Mg2Pd5Pt5 [C2/m] was studied in r2SCAN, where its interband imaginary permittivity ε″ at 3 eV equals 11 and its interband imaginary permittivity ε″ at 5 eV equals 4.9. Within r2SCAN, Ca3YZr2N6 [C2/m] is found to have an interband imaginary permittivity ε″ at 3 eV of 4.4 and an interband imaginary permittivity ε″ at 5 eV of 3.1. BaSrPtZn [R3m] was studied in r2SCAN+rVV10, where its interband imaginary permittivity ε″ at 3 eV equals 3.3 and its interband imaginary permittivity ε″ at 5 eV equals 2.5. Zr3IrCu2 [Cmmm] was studied in r2SCAN, where its interband imaginary permittivity ε″ at 3 eV equals 9.3 and its interband imaginary permittivity ε″ at 5 eV equals 12. WFe2Ir [P4/mmm] was studied in r2SCAN, where its interband imaginary permittivity ε″ at 3 eV equals 24 and its interband imaginary permittivity ε″ at 5 eV equals 10. Within r2SCAN, Mg8Pd2Pt [C2/m] is found to have an interband imaginary permittivity ε″ at 0.5 eV of 97, an interband imaginary permittivity ε″ at 0.75 eV of 57, an interband imaginary permittivity ε″ at 1 eV of 37, an interband imaginary permittivity ε″ at 1.25 eV of 21, an interband imaginary permittivity ε″ at 1.5 eV of 15 and an interband imaginary permittivity ε″ at 2 eV of 10. SrRu2C2 [Fddd] was studied in r2SCAN, where its interband imaginary permittivity ε″ at 0.5 eV equals 25, its interband imaginary permittivity ε″ at 0.75 eV equals 25, its interband imaginary permittivity ε″ at 1 eV equals 13, its interband imaginary permittivity ε″ at 1.25 eV equals 17, its interband imaginary permittivity ε″ at 1.5 eV equals 15 and its interband imaginary permittivity ε″ at 2 eV equals 19. BaZnAlSi2 [I-4m2] was studied in r2SCAN, where its interband imaginary permittivity ε″ at 0.5 eV equals 26, its interband imaginary permittivity ε″ at 0.75 eV equals 36, its interband imaginary permittivity ε″ at 1 eV equals 20, its interband imaginary permittivity ε″ at 1.25 eV equals 19, its interband imaginary permittivity ε″ at 1.5 eV equals 15 and its interband imaginary permittivity ε″ at 2 eV equals 26. CaAg2Zn3 [P6/mmm] was studied in r2SCAN, where its interband imaginary permittivity ε″ at 0.5 eV equals 89, its interband imaginary permittivity ε″ at 0.75 eV equals 51, its interband imaginary permittivity ε″ at 1 eV equals 25, its interband imaginary permittivity ε″ at 1.25 eV equals 15, its interband imaginary permittivity ε″ at 1.5 eV equals 10 and its interband imaginary permittivity ε″ at 2 eV equals 7.5. Nb2VGe2 [P4/mbm] was studied in r2SCAN, where its interband imaginary permittivity ε″ at 3 eV equals 14 and its interband imaginary permittivity ε″ at 5 eV equals 12. Tl3RhO6 [R-3] was studied in r2SCAN, where its interband imaginary permittivity ε″ at 3 eV equals 5.4 and its interband imaginary permittivity ε″ at 5 eV equals 4.5. Sr2Ag4SnBi3 [P-4m2] was studied in r2SCAN+rVV10, where its interband imaginary permittivity ε″ at 3 eV equals 15 and its interband imaginary permittivity ε″ at 5 eV equals 5.7.